DFT results

Y3AlO6 [R3] by SevenNet-0 (machine-learned potential) → volume of the conventional unit cell (hexagonal axes, Z = 3) 391.8 Å³, volume per atom 13.06 Å³